r2SCAN+U+rVV10 gives Rb₂CrBr₂Cl₂ (space group Cmce) an electron effective mass along c of 1.7 mₑ, an electron effective mass along [010] of 2.7 mₑ and a conduction-band effective mass along a of 5.2 mₑ.
HSE06+BSE gives Lu₂O₂S (space group P6₃/mmc) a n at 589 nm including e–h interaction of 2.318.
r2SCAN+rVV10 predicts that Im-3m Ra(100) on Fdd2 Sr3As4(110) has a shortest nearest-neighbour distance across the interface of 3.17 Å and an interface dipole potential of -0.84 eV.
r2SCAN meta-GGA predicts that LaMg2Zn2Sn2 (space group R-3m) has a resistivity–mean free path product along the worst axis of 47.9 ×10⁻¹⁶ Ω m².
r2SCAN meta-GGA predicts that Rb₄Mg₃H₁₀ (space group Cmce) (at T = 300 K) has a third-order anharmonic force in classically sampled thermal configurations as a percent of the harmonic force of 21, a 100 × τ_4ph⁻¹/τ_total⁻¹ for heat-carrying modes of 15 and a percent of lattice heat conduction due to interband phonon tunneling of 14.
HSE06 hybrid DFT predicts that Pm₅Sm₃N₈ (space group R3̄m) (remark: 4f levels left out) has a calculated E_gap of 0.6 eV.
r2SCAN+rVV10 predicts that AgIn₃Sb₂Te₂ (space group P4̄m2) (at T = 600 K) has a lattice thermal conductivity (κ_l) along [100] of 1.2 W/(m·K), a LTC along the b-axis of 1.2 W/(m·K) and a κ_L,c of 0.79 W/(m·K).
r2SCAN+U predicts that betaI-Li₂CoSiO₄ (at T = 300 K) has an ω at 50% κ_ph accumulation of 69 cm^-1 and an ω at 90% κ_ph accumulation of 119 cm^-1.